Simulation summary

ZrFe6Ga6 (Immm)
functional: r²SCAN
energy above hull: 0.0 meV/atom
cohesive energy: 4.17 eV/atom
states at Fermi level: 0.37 per eV per atom
unenhanced Sommerfeld coefficient: 11.3 mJ/(mol K²)
density: 7.75 g/cm³

tetragonal intermetallic Zr4Al (I4/m)
functional: r²SCAN
energy above hull: 73 meV/atom
cohesive energy: 5.44 eV/atom
states at Fermi level: 1.19 per eV per atom
unenhanced Sommerfeld coefficient: 14.05 mJ/(mol K²)
density: 6.00 g/cm³

cubic intermetallic PdInBi (F-43m)
functional: r²SCAN
energy above hull: 67 meV/atom
cohesive energy: 3.24 eV/atom
states at Fermi level: 0.36 per eV per atom
unenhanced Sommerfeld coefficient: 2.52 mJ/(mol K²)
density: 9.88 g/cm³
formation energy with spin-orbit coupling: -0.291 eV/atom

VW2MoCr (P21/m)
functional: r²SCAN
energy above hull: 108 meV/atom
cohesive energy: 5.92 eV/atom
states at Fermi level: 0.46 per eV per atom
unenhanced Sommerfeld coefficient: 5.50 mJ/(mol K²)
density: 12.98 g/cm³
formation energy with spin-orbit coupling: 0.036 eV/atom

tetragonal nickel platinum silicide (NiPtSi2) (P4mm)
functional: r²SCAN
energy above hull: 127 meV/atom
cohesive energy: 5.38 eV/atom
states at Fermi level: 0.24 per eV per atom
unenhanced Sommerfeld coefficient: 2.24 mJ/(mol K²)
density: 9.86 g/cm³
formation energy with spin-orbit coupling: -0.452 eV/atom

tetragonal intermetallic NbAgGa2 (P4/mmm)
functional: r²SCAN
energy above hull: 101 meV/atom
cohesive energy: 3.93 eV/atom
states at Fermi level: 0.23 per eV per atom
unenhanced Sommerfeld coefficient: 2.12 mJ/(mol K²)
density: 8.74 g/cm³

La4PdGe2 (I-42d)
functional: r²SCAN
energy above hull: 56 meV/atom
cohesive energy: 4.78 eV/atom
states at Fermi level: 0.84 per eV per atom
unenhanced Sommerfeld coefficient: 13.86 mJ/(mol K²)
density: 6.61 g/cm³

tetragonal O5 Te2 Ti2 Y2 (I4/mmm)
functional: r2SCAN+rVV10
energy above hull: 56 meV/atom
cohesive energy: 6.39 eV/atom
states at Fermi level: 0.17 per eV per atom
unenhanced Sommerfeld coefficient: 4.4 mJ/(mol K²)
density: 5.14 g/cm³
formation energy with spin-orbit coupling: -2.955 eV/atom